DFT results

According to DFT (r2SCAN), the (001) face of HoTeO3Cl (No. 62) (Cl-terminated, with O beneath) (remark: 4f levels left out) has a filled surface states above valence top of 0.99 eV, an empty surface states below conduction bottom of 0.23 eV and a tensile surface stress averaged over directions of 1.5 N/m.
At the DFT (r2SCAN) level, CaBaCs4H8 (No. 129) shows a bulk modulus of 14 GPa.
According to r2SCAN+SOC, Pt7Ni2 (No. 162) has a magnetic anisotropy constant of 4.70 MJ/m³ and a magnetic anisotropy energy of 1.9 meV per magnetic atom.
According to BLYP, Zr2Ta (No. 65) has a density of states within about 0.2 eV of the Fermi level of 1.764 states/eV per atom.
According to hybrid DFT (HSE06), InOAt (Pmmn) has a calculated band gap of 1.00 eV.
According to HSEsol, SnAuBa (No. 194) (+1.5% biaxial strain parallel to (11-20)) (remark: without LO-TO splitting) has a highest zone-center phonon frequency of 159 cm-1.
According to DFT (PBEsol), Sc2InN3 (Immm) (at 15 GPa) (remark: without LO-TO splitting) has a highest zone-center phonon frequency of 597 cm-1.
According to r2SCAN+rVV10, CCPS (CuCrP2S6) (No. 14) has an electrons per atom (filled shells, Cu 3d) of 9.7, a band centre from the valence band top (filled shells, Cu 3d) of -1.33 eV, an electrons per atom (filled shells, Cr 3d) of 4.7, a band centre from the valence band top (filled shells, Cr 3d) of -2.12 eV, an electrons per atom (filled shells, P 3p) of 2.9 and an electrons per atom (filled shells, S 3p) of 4.5.